Compound	Space group	System	Functional	Result	observed
TaOBr3	Immm	-	DD-r²SCANH with spin-orbit coupling	DD-r²SCANH direct–fundamental gap difference E_g,dir − E_g 0.00 eV	-
BiKF4	P4/mmm, no. 123	-	r²SCAN+rVV10	lowest optical phonon frequency 33 cm⁻¹; highest optical phonon frequency for q → 0 including the nonanalytic term 388 cm⁻¹; total width of the hyperbolic bands 204 cm⁻¹; wavenumber of the lowest infrared-active vibration 33 cm⁻¹	-
In3STe2	P-3m1, no. 164	in the Pb3STe2 lattice	PBEsol	avg. NN distance r_NN 3.029 angstrom; average nearest-neighbor distance at the 6-coordinate In site 3.136 angstrom	-
Tl2Sb	P-62m	-	r²SCAN	net magnetic moment μ 0.0 μB/atom	-
Rh2MnH	I-4m2, no. 119	-	r²SCAN, from the Fermi surface	mean intraband plasma frequency 3.73 eV	-
Pb7La3	Cmmm, no. 65	-	PBE+D3(BJ)	near-Fermi-level density of states (DOS, window half-width ≈ 0.2 eV) 0.547 states/eV per atom	-
Si4O9H2	P2_1, no. 4	-	r²SCAN+rVV10	ΔH_f -2.6 eV atom⁻¹	-
Pt2Pr2Te	R-3m, no. 166	-	r²SCAN+rVV10	calculated density 9.78 g/cc; E_compound − E_competing phases 30 meV atom⁻¹; electronic density of states at the Fermi level N(E_F) 0.03 per eV per atom	-
CaMgAs2O7	C2	-	r²SCAN+rVV10	calculated E_gap 4.2 eV	-
ThSrSb	I4/mmm, no. 139	-	r²SCAN+rVV10, for its lowest face	surface energy 0.51 J m⁻²; work function 2.07 eV	-
lithium molybdenum selenide	C2/m, no. 12	-	r²SCAN	calculated density 5.79 g/cc; E_compound − E_competing phases 19 meV atom⁻¹; energy of cohesion 4.44 eV atom⁻¹	-
distrontium silicide	Pnma, no. 62	-	PBEsol	G_VRH 18.43 GPa; Young's modulus E in the Hill approximation 46.10 GPa; Poisson's ratio (Voigt–Reuss–Hill average) 0.250; polycrystalline P-wave velocity 3.966 km s⁻¹; v_t (polycrystal) 2.289 km s⁻¹	-
Rb3As7	Cc, no. 9	-	r²SCAN+rVV10	calculated density 3.77 g/cc; E_compound − E_competing phases 14 meV atom⁻¹; energy of cohesion 2.83 eV atom⁻¹	-
GeBiSbSe4	-	atomically thin sheet, bilayer, one layer rotated by 180°, Se directly above Bi	rev-vdW-DF2	near-Fermi-level density of states (DOS, window half-width ≈ 0.2 eV) 0.117 states/eV per atom	-
lithium zinc nitride	F-43m, no. 216	at 15 gigapascals	PBEsol	lowest zone-centre optic mode frequency (negative when imaginary) 407.3 cm⁻¹; average lattice thermal conductivity at 300 K 26.16 W m⁻¹ K⁻¹; average κ_L at 300 K (isotopically pure) 35.00 W m⁻¹ K⁻¹	-
fluoroperovskite caesium calcium fluoride	-	-	PBEsol	lattice constant a 4.497 angstrom; calculated density 4.201 g/cc; avg. NN distance r_NN 2.435 angstrom; shortest Ca–neighbor distance in the first coordination shell 2.248 angstrom; maximum distance from Ca to its first-shell neighbors 2.248 angstrom	a = 4.522 Å (perovskite, cubic or pseudocubic perovskite cell)